DFT results

| compound | space group | case | theory | remark | result |
|---|---|---|---|---|---|
| Na2UO4 | P2/m | - | HSE06 | - | calculated bandgap energy 2.6 eV |
| Ba3STe2 | P-3m1 | - | PET-OMAD-S (machine-learned potential) | - | bulk modulus 34 GPa |
| (102) tetragonal PdF2 surface | - | F termination above Pd | r²SCAN | - | on-site magnetic moment μ of the outermost Pd atoms 0.10 μB |
| amorphous Si58Al42 oxynitride with 47% N | - | - | r²SCAN+rVV10 | a learned potential made the glass | harmonic heat capacity at 100 K 0.204 kJ/(kg K); harmonic heat capacity at 150 K 0.364 kJ/(kg K); harmonic heat capacity at 200 K 0.508 kJ/(kg K); harmonic heat capacity at 250 K 0.632 kJ/(kg K); harmonic heat capacity at room temperature 0.733 kJ/(kg K); harmonic heat capacity at 400 K 0.883 kJ/(kg K) |
| C7H6N4Te | P-1 | - | MS-PBEl | doubtful | electron band mass 4.32 m₀ |
| Mg3La3Zn2Al | P-62m | - | HSE06 | - | lowest zone-center optical phonon frequency (negative if imaginary) 71.88 cm^-1 |
| Ra2CdReO6 | Fm-3m | - | r²SCAN | - | Re–O nearest-neighbor distance 1.92 Å; Cd–O nearest-neighbor distance 2.29 Å; Ra–O nearest-neighbor distance 2.99 Å |
| RbGdSe2 | R-3m | (10-11) surface, ending in half a plane of Rb over Se, from the bulk band edges | r²SCAN+rVV10 | - | surface EA 2.2 eV |